When In2Si2O7 (C2/m) is calculated with HSE, the cell volume V (22 atoms) is 263.6 Å³.

We ran r²SCAN on tetragonal Sr<sub>2</sub>Ag<sub>4</sub>AuZn<sub>3</sub> (#115) and found that its cell volume V (Z = 1) is 221.1 Å³ and its volume per atom is 22.11 Å³.